Q: What does hybrid DFT (HSE06) give for Al3GaP2As2 (11-20) in P3m1 (film 7.9 angstroms in thickness)?
A: The surface ionization energy is 6.00 eV.